Calculated properties

PET-MAD-S 1.6 (machine-learned potential) run on SrSn4Se5 in Immm finished: lowest optical-branch frequency at the BZ center (negative for an imaginary mode) = -70.52 cm^-1
r2SCAN+D3(BJ) run on KHS in P21/m finished: lowest optical-branch frequency at the BZ center (negative for an imaginary mode) = 54.95 cm^-1, one-third of the trace of the high-frequency dielectric tensor = 2.755, n∞ (orientational average) = 1.660
DFT (r2SCAN) run on Si4C3Ge in Pmm2, (001) biaxial strain, ε = +2% finished: lowest optical-branch frequency at the BZ center (negative for an imaginary mode) = 153.3 cm^-1
r2SCAN+D3(BJ) run on HfPt4Se9Te in P3m1, +2.4% biaxial (0001) strain at constant perpendicular cell length finished: lowest optical-branch frequency at the BZ center (negative for an imaginary mode) = 13.65 cm^-1
DFT (PBEsol) run on CsPS3 in Immm finished: lowest optical-branch frequency at the BZ center (negative for an imaginary mode) = 32.45 cm^-1
hybrid DFT (HSE06) run on cuprite (Cu2O) finished: lowest optical-branch frequency at the BZ center (negative for an imaginary mode) = 91.36 cm^-1
DFT (PBEsol) run on Cs3Nb2BiO9 in P-3m1 finished: lowest optical-branch frequency at the BZ center (negative for an imaginary mode) = -181.2 cm^-1
DFT (r2SCAN) run on Pb3Sn2S2Se3 in R3m, (11-20) biaxial strain, ε = -1% finished: lowest optical-branch frequency at the BZ center (negative for an imaginary mode) = -36.02 cm^-1
PET-OMat-S (machine-learned potential) run on Ta2Ga in P63/mmc finished: lowest optical-branch frequency at the BZ center (negative for an imaginary mode) = -52.82 cm^-1
PET-MAD-S 1.6+D3(BJ) (machine-learned potential) run on LiNbIrIn in F-43m finished: lowest optical-branch frequency at the BZ center (negative for an imaginary mode) = 172.0 cm^-1, average lattice thermal conductivity at 300 K = 8.099 W m-1 K-1, mean κ_lat of the monoisotopic crystal at T = 300 K = 8.127 W m-1 K-1
EAM (force field) run on Pt3Ag2Cu in P-3m1, [11-20] axis strained uniaxially by +2% finished: lowest optical-branch frequency at the BZ center (negative for an imaginary mode) = 33.86 cm^-1
MACE-MPA-0 (machine-learned potential) run on Ta4NbTiC3 in P3m1 finished: lowest optical-branch frequency at the BZ center (negative for an imaginary mode) = 46.42 cm^-1